Simulation summary

formula	space group	theory	valence-band spin splitting [meV]	spin-splitting parameter α of the valence band [eV Å]	spin splitting of the conduction band [meV]	linear spin-splitting coefficient of the conduction band [eV Å]
YSiS₃	P2₁/c	r2SCAN with spin–orbit coupling	0.00	0.00	0.00	0.00